Calculated properties

At the DFT-r2SCAN level, Ga3AuLa2 [Fmmm] shows a unit-cell volume (48 atoms) of 1154 Å³. According to r²SCAN+rVV10, TiCo3S5 [Cm] has a cell volume (Z = 6) of 982.3 Å³ and a volume per atom of 18.19 Å³. According to PET-OMat-S (machine-learned potential), Mn3CoPdNi [P4mm] has a unit-cell volume of 78.27 Å³, a number of formula units Z of 1 and a volume per atom of 13.05 Å³. According to DFT-PBEsol, Ca4AlCo3O10 [Cm] (remark: doubtful: the cells may be in different spin or electronic states, so their differences needn't come from the stated change) has a unit cell volume of 407.3 Å³ and a number of atoms in the cell of 36. According to DFT-PBEsol, LaIr3B2 [P6/mmm] has a cell volume (6 atoms) of 82.02 Å³ and a volume per atom of 13.67 Å³. At the r²SCANh level, HgZn15Nb8N24 [P1] shows a volume of the conventional unit cell of 609.6 Å³ and a number of formula units Z of 1. According to DFT-PBEsol, HfAg2SO6 [R3] has a cell volume V (hexagonal axes) of 362.6 Å³ and a number of atoms in the cell of 30. According to DFT-r2SCAN, NbLaPb2O6 [C2/m] has a cell volume (20 atoms) of 311.3 Å³ and a volume per atom of 15.57 Å³. At the DFT-r2SCAN level, Au6SrSi2 [P4/mmm] shows a cell volume V (9 atoms) of 170.2 Å³. At the DFT-PBE level, SrGeTeS6 [P312] shows a unit-cell volume of 229.9 Å³ and a number of atoms in the cell of 9. At the DFT (LDA) level, BaAgBi [P-6m2] shows a unit cell volume (3 atoms) of 94.05 Å³. According to DFT-PBEsol, Ga3Au [P63/mmc] has a cell volume (Z = 2) of 143.6 Å³. At the DFT-r2SCAN level, Ni7Fe5 [C2/m] shows a conventional cell volume (Z = 2) of 266.4 Å³. At the DFT-r2SCAN level, NiTaB [Pnma] shows a cell volume (12 atoms) of 130.1 Å³. According to DFT-r2SCAN, LaLi3P2 [P-3m1] has a conventional cell volume of 107.3 Å³ and a number of formula units Z of 1. At the DFT-r2SCAN level, GaAuMn [P-62m] shows a volume of the unit cell (Z = 3) of 149.2 Å³ and a volume per atom of 16.58 Å³. At the DFT-r2SCAN level, Pt2NiLa3 [Pnma] shows a volume of the conventional unit cell of 599.0 Å³, a number of atoms in the cell of 24 and a volume per atom of 24.96 Å³. According to DFT-PBEsol, MAX-phase niobium gallium carbide has a cell volume of 114.1 Å³ and a number of formula units Z of 2. At the rVV10 level, Ir4Se3SF4 [R3m] shows a unit-cell volume (hexagonal axes, 36 atoms) of 629.2 Å³. At the DFT-r2SCAN level, ULi4O5 [I4/m] shows a unit cell volume (Z = 2) of 198.6 Å³. At the DFT-r2SCAN level, ZnCd2MgAs4 [P21] shows a cell volume of 358.2 Å³ and a number of formula units Z of 2. At the DFT-HSE06 level, La6Ge2Se3S [C2] shows a conventional cell volume (24 atoms) of 688.4 Å³. According to DFT-PBEsol, Cr2B [I4/mcm] has a unit-cell volume of 109.5 Å³ and a number of atoms in the cell of 12. At the DFT-r2SCAN level, Mg2Si5N8 [Cc] shows a cell volume V of 673.2 Å³ and a number of atoms in the cell of 60.